| Formula | Space group | System | Method | Relative enthalpy ΔH vs. the P42/mnm polymorph [meV atom⁻¹] |
|---|---|---|---|---|
| CSe2 | Pa-3 | at 2 GPa | HSE06+D3 | -12.71 |